formula  space group  method  remark  result
amorphous Sn₁₃.₃Zr₉.₆Mg₇.₄Ga₆.₆O₆₃.₁  -  r²SCAN+rVV10  a learned potential made the glass  Cahill-Pohl minimum thermal conductivity at 300 K 1.0 W/(m K); Cahill-Pohl minimum thermal conductivity at high temperature 1.2 W/(m K); longitudinal speed of sound 5.62 km/s; transverse speed of sound 2.92 km/s
Tl3Sc3PaS8  R-3m  r²SCAN+rVV10  -  magnetic moment 0.0 μB/atom
LiHSeO₃  #19  r2SCAN meta-GGA  signs depend on the cell's orientation  Pockels coefficient (r63) 0.64 pm/V; Pockels coefficient (r41) 0.47 pm/V; Pockels coefficient (r52) -0.10 pm/V
Y₃Ni₂Rh₂Si₄  #71  r2SCAN meta-GGA  -  colour CIELAB (L*) 74; colour CIELAB (a*) 0.00; colour CIELAB (b*) 7; colour CIELAB (C*) 7